DFT results

Pd₈NbTa₃ (Immm, no. 71) by LDA (remark: doubtful: it includes the strain energy of another functional's geometry) -> mixing enthalpy with respect to I4/mmm TaPd₂ and I4/mmm NbPd₂ 0.309 meV per atom